With r²SCAN, we obtain for NaCuIn2Se4 [Aem2] a conventional cell volume of 880.1 Å³ and a number of atoms in the cell of 32. With r²SCAN, we obtain for Li2Cu(CN)3 [P3m1, no. 156] a conventional cell volume of 116.9 Å³ and a number of formula units Z of 1.